{"formula": "Pt3SeS3Te2", "sg": "P3m1", "case": "P3m1 order with 33% unlike pairs", "xc": "r2SCAN+D3(BJ)", "lattice constant a [Å]": 3.759, "lattice constant c [Å]": 15.04, "density [g/cm³]": 9.166, "mean distance to the nearest neighbour [Å]": 2.511}
{"formula": "La2OS2", "sg": "Cmc21", "case": "at 600 K", "xc": "DFT (r2SCAN)", "median speed (heat carriers along the best direction) [km/s]": 2.1, "median lifetime (heat carriers along the best direction) [ps]": 2.8}
{"formula": "3R-niobium disulfide", "xc": "r2SCAN+rVV10", "shear modulus [GPa]": 31.0, "Young's modulus [GPa]": 77.5, "Poisson ratio": 0.25, "density [g/cm³]": 4.40, "universal anisotropy index": 5.5, "expt.": "density 4.4 g/cm³ (rhombohedral, 298 K)"}
{"formula": "SnSiGe2", "sg": "R3m", "case": "at 0.5 GPa", "xc": "PET-OMAD-S (machine-learned potential)", "volume [Å³ per atom]": 24.5}
{"formula": "Na3Ca2PuO6", "sg": "C2/m", "xc": "r2SCAN+U", "magnetisation [T]": 0.21}
{"formula": "Zr3VF15", "sg": "R-3c", "xc": "r2SCAN+U", "effective density of valence states at 300 K [per cm³]": 2.6e+21, "distance to the next valence band of its spin [eV]": 0.00, "distance to the valence top of the other spin [eV]": 2.94}
{"formula": "RuAl(110) in contact with HfGeO4(001)", "xc": "r2SCAN+rVV10", "spacing [Å]": 1.23}
{"formula": "Rb2LiYSb2", "sg": "Ibam", "xc": "hybrid DFT (HSE06)", "calculated band gap [eV]": 1.53}
{"formula": "YScNi2Sb2", "sg": "Pm", "xc": "DFT (r2SCAN)", "mean Bader basin volume (Y) [Å³]": 15.1, "mean Bader basin volume (Sc) [Å³]": 11.5, "mean Bader basin volume (Ni) [Å³]": 16.9, "mean Bader basin volume (Sb) [Å³]": 29.6}
{"formula": "Fm-3m Cu(100) on Fm-3m Pd(100)", "xc": "r2SCAN+rVV10", "work of separation [J/m²]": 3.86, "shortest distance across [Å]": 2.46, "contact potential [eV]": -0.565}
{"formula": "Na3Ni(CO3)(PO4) (sodium nickel carbonophosphate)", "sg": "P2_1/m", "xc": "r2SCAN+U", "highest phonon frequency [cm-1]": 1606, "highest longitudinal phonon frequency at gamma [cm-1]": 1603, "mean phonon frequency [cm-1]": 458, "Debye temperature of the mean phonon frequency [K]": 878, "widest phonon gap [cm-1]": 255, "zero point energy [meV/atom]": 85.1}
{"formula": "Ia-3 Lu2O3(110) on R32 Ga7Te10(01-12)", "xc": "r2SCAN+rVV10 with HSE06 band edges", "valence offset (film less substrate) [eV]": -2.29, "conduction offset (film less substrate) [eV]": 1.94}
{"formula": "cubic perovskite NdAlO3", "sg": "Pm-3m", "xc": "DFT (r2SCAN)", "electron density of states mass [m_e]": 0.66, "effective density of conduction states at 300 K [per cm³]": 1.4e+19, "distance to the next conduction band [eV]": 0.00, "hole mass [m_e]": 1.5, "hole density of states mass [m_e]": 3.0, "effective density of valence states at 300 K [per cm³]": 1.3e+20}
{"formula": "La4Ga2Sn5", "sg": "C2/m", "xc": "DFT (r2SCAN)", "volume [Å³ per atom]": 29.8}
{"formula": "LaYPtCu", "sg": "Amm2", "xc": "DFT (r2SCAN)", "volume [Å³ per atom]": 23.5}
{"formula": "Ge8Se7S", "sg": "P-1", "case": "Ge 3d5/2 core electrons", "xc": "hybrid DFT (HSE06)", "binding energy from the valence band top [eV]": 29.25}
{"formula": "Ag2ZnSiO4", "sg": "Pc", "xc": "DFT (r2SCAN)", "energy above hull [meV/atom]": 15, "cohesive energy [eV/atom]": 4.51, "density [g/cm³]": 5.97}
{"formula": "Ga3AlO3", "sg": "P2_1/c", "xc": "DFT (r2SCAN)", "formation energy [eV per atom]": -1.86}
{"formula": "Pd2Au3Sn2", "sg": "C2/m", "xc": "DFT-PBEsol", "lattice constant a [Å]": 9.226, "lattice constant b [Å]": 3.499, "lattice constant c [Å]": 7.725, "density [g/cm³]": 13.88, "mean distance to the nearest neighbour [Å]": 2.752, "β of the conventional cell [°]": 92.46}
{"formula": "Sr2CaBN3", "sg": "P4/mmm", "case": "(110) surface, outermost layer Sr2CaBN3, subsurface Sr2CaBN3", "xc": "DFT (r2SCAN)", "surface energy [J/m²]": 0.55}
{"formula": "CaMg5(CO3)(PO4)3(OH)", "sg": "P-1", "xc": "r2SCAN+rVV10", "calculated band gap [eV]": 5.94}
{"formula": "Pb4SnS5", "sg": "I4/mmm", "xc": "r2SCAN+rVV10", "density [g/cm³]": 7.12, "energy above competing phases [meV/atom]": 22, "cohesive energy [eV/atom]": 3.75}
{"formula": "Sc3N2", "sg": "R-3m", "xc": "SevenNet-0 (machine-learned potential)", "elastic constant C11 [GPa]": 253.8, "elastic constant C12 [GPa]": 130.7, "elastic constant C13 [GPa]": 66.21, "elastic constant C33 [GPa]": 106.0, "elastic constant C44 [GPa]": -66.31}
{"formula": "Ca4Cu4Si3", "sg": "Cmcm", "xc": "DFT (r2SCAN)", "absorption of a small sphere in water (400 to 700 nm) [μm²/μm³]": 23, "absorption of a small sphere in water (700 to 1350 nm) [μm²/μm³]": 5.3}